DFT results

crystal; theory; remark; result
Ge₀.₂₄Te₀.₄Se₀.₃₆ glass; r2SCAN+rVV10; a learned potential made the glass; "c_v (harmonic, 500 K) 0.253 kJ/(kg K); c_v (harmonic, 600 K) 0.254 kJ/(kg K)"
Ta₀.₅₁Si₀.₁₉Al₀.₁₅Ti₀.₁₅O₂.₁₈ glass; r2SCAN+rVV10; a learned potential made the glass; "c_v (harmonic, 100 K) 0.154 kJ/(kg K); c_v (harmonic, 150 K) 0.233 kJ/(kg K); c_v (harmonic, 200 K) 0.296 kJ/(kg K); c_v (harmonic, 250 K) 0.345 kJ/(kg K); c_v (harmonic, 300 K) 0.384 kJ/(kg K); c_v (harmonic, 400 K) 0.438 kJ/(kg K)"
Sn₀.₇Si₀.₂₁Ga₀.₀₉O₁.₉₅₅ glass; r2SCAN+rVV10; a learned potential made the glass; "c_v (harmonic, 500 K) 0.504 kJ/(kg K); c_v (harmonic, 600 K) 0.525 kJ/(kg K)"
Ta₀.₅₉Y₀.₂₂La₀.₁₉O₂.₀₉ glass; r2SCAN+rVV10; a learned potential made the glass; "c_v (harmonic, 500 K) 0.369 kJ/(kg K); c_v (harmonic, 600 K) 0.381 kJ/(kg K)"
In₀.₁₈Ge₀.₃Te₀.₅₂ glass; r2SCAN+rVV10; a learned potential made the glass; "c_v (harmonic, 500 K) 0.227 kJ/(kg K); c_v (harmonic, 600 K) 0.228 kJ/(kg K)"
amorphous Si51Ba31Ge11B7 oxide; r2SCAN+rVV10; a learned potential made the glass; "c_v (harmonic, 500 K) 0.596 kJ/(kg K); c_v (harmonic, 600 K) 0.626 kJ/(kg K)"
Hf₀.₆₇Al₀.₁₈La₀.₁₅O₁.₈₃₅ glass; r2SCAN+rVV10; a learned potential made the glass; "c_v (harmonic, 100 K) 0.128 kJ/(kg K); c_v (harmonic, 150 K) 0.190 kJ/(kg K); c_v (harmonic, 200 K) 0.240 kJ/(kg K); c_v (harmonic, 250 K) 0.277 kJ/(kg K); c_v (harmonic, 300 K) 0.305 kJ/(kg K); c_v (harmonic, 400 K) 0.340 kJ/(kg K)"
Te₀.₆Sb₀.₄ glass; r2SCAN+rVV10; a learned potential made the glass; "c_v (harmonic, 500 K) 0.197 kJ/(kg K); c_v (harmonic, 600 K) 0.198 kJ/(kg K)"